Formula & Symmetry & Theory & Result \\
\hline
Fe$_{3}$Co & P4/nmm & EAM (force field) & unit-cell volume (Z = 2) 92.34 Å³; volume per atom 11.54 Å³ \\
YOF & P-3m1 & r²SCAN+rVV10 & unit-cell volume (30 atoms) 397.2 Å³; volume per atom 13.24 Å³ \\
NaBeN & P6$_{3}$/mmc & DFT-r2SCAN & unit-cell volume (6 atoms) 60.06 Å³ \\
KRa$_{2}$Nb$_{3}$O$_{10}$ & Pm & DFT-HSE06 & unit-cell volume (16 atoms) 242.6 Å³ \\
Zr$_{3}$Ir$_{2}$CuAl$_{3}$ & P-62m & PET-MAD-S 1.6 (machine-learned potential) & unit-cell volume 153.1 Å³; number of atoms in the cell 9 \\
Sr3Cu2O4I2 & I4/mmm & r²SCAN+rVV10 & unit-cell volume 422.2 Å³; number of atoms in the cell 22 \\
ZrCuPb$_{2}$ & P4/nmm & PET-OMat-S (machine-learned potential) & unit-cell volume 176.9 Å³; number of atoms in the cell 8 \\
CdZn$_{5}$S$_{4}$Te$_{2}$ & P3m1 & DFT-r2SCAN & unit-cell volume (Z = 1) 281.2 Å³ \\
KNaPu$_{2}$Br$_{8}$ & P2/m & r²SCAN+U & unit-cell volume 439.6 Å³; number of atoms in the cell 12 \\
Li$_{4}$Ag$_{3}$Se & Cmcm & DFT-r2SCAN & unit-cell volume (Z = 4) 540.8 Å³ \\
BaLa & P-3m1 & DFT-PBEsol & unit-cell volume 174.9 Å³; number of formula units Z 2 \\
BaPdIn2 & Cmcm & DFT-r2SCAN & unit-cell volume (16 atoms) 437.4 Å³ \\